At the GGA-PBEsol level, LaCu7O12 [Im-3] shows a conventional cell volume of 386.0 Å³ and a number of atoms in the cell of 40.
At the r²SCAN level, K2RuO2 [P-42m] shows a volume of the conventional unit cell (10 atoms) of 256.9 Å³.
At the GGA-PBEsol level, CsLiHgF6 [P312] shows a unit cell volume (9 atoms) of 167.2 Å³.
At the rVV10 level, GeScGa3Te7 [P3m1] shows a volume of the conventional unit cell (Z = 1) of 348.7 Å³.
According to r²SCAN, VCoSi [F-43m] has a unit cell volume (12 atoms) of 155.8 Å³.
At the MACE-MPA-0 (machine-learned potential) level, BaMg2Zn2 [C2/m] shows a volume of the conventional unit cell (10 atoms) of 272.9 Å³ and a volume per atom of 27.29 Å³.
According to GGA-PBEsol, Mg2ZrO4 [I-42d] has a unit cell volume (Z = 4) of 378.9 Å³ and a volume per atom of 13.53 Å³.
According to r²SCAN+rVV10, BaLa5Se8 [I-4] has a unit cell volume (28 atoms) of 766.9 Å³.
At the GGA-PBEsol level, Ti4As3 [I-43d] shows a unit-cell volume (Z = 4) of 437.6 Å³.
According to HSE, Ba5Sb2OTe [P4/mmm] has a conventional cell volume (9 atoms) of 346.4 Å³.
At the HSE06+D3 level, carbon dioxide-III [Cmce] shows a unit cell volume (Z = 4) of 182.1 Å³ and a volume per atom of 15.17 Å³.
According to HSE06+D3, ordered In0.75Ga0.25Sb [I-42m] has a unit-cell volume of 509.3 Å³ and a number of atoms in the cell of 16.